| Formula | Space group | Functional | Result |
|---|---|---|---|
| scandium monotelluride | P-6m2, No. 187 | r2SCAN+rVV10 | mean Bader charge on scandium atoms 1.45 e; mean Bader charge on tellurium atoms -1.45 e |
| Ca2 Ni1 O6 W1 | C2/m, No. 12 | r2SCAN+U | mean Bader charge on calcium atoms 1.62 e; mean Bader charge on nickel atoms 1.38 e; mean Bader charge on tungsten atoms 3.18 e; mean Bader charge on oxygen atoms -1.30 e |
| Eu1 N3 O9 | P21/c, No. 14 | r2SCAN+rVV10 | mean Bader charge on europium atoms 2.17 e; mean Bader charge on nitrogen atoms 0.90 e; mean Bader charge on oxygen atoms -0.54 e |
| Al1 Au2 Cu1 Zn1 | P21/m, No. 11 | r²SCAN | mean Bader charge on copper atoms 0.06 e; mean Bader charge on gold atoms -1.19 e; mean Bader charge on zinc atoms 0.46 e; mean Bader charge on aluminum atoms 1.86 e |
| CsCoAmS3 | Cmcm | r2SCAN+rVV10 | mean Bader charge on cesium atoms 0.82 e; mean Bader charge on cobalt atoms 0.80 e; mean Bader charge on americium atoms 1.71 e; mean Bader charge on sulfur atoms -1.11 e |
| Co1 Ni1 Pt1 | P21/m, No. 11 | r²SCAN | mean Bader charge on cobalt atoms 0.39 e; mean Bader charge on nickel atoms 0.17 e; mean Bader charge on platinum atoms -0.56 e |
| Ge1 O3 Sn1 | R-3, No. 148 | r2SCAN+rVV10 | mean Bader charge on tin atoms 1.41 e; mean Bader charge on germanium atoms 2.55 e; mean Bader charge on oxygen atoms -1.32 e |
| As1 Cu2 Ge2 P3 | C2, No. 5 | r²SCAN | mean Bader charge on copper atoms 0.28 e; mean Bader charge on germanium atoms 0.63 e; mean Bader charge on arsenic atoms -0.30 e; mean Bader charge on phosphorus atoms -0.51 e |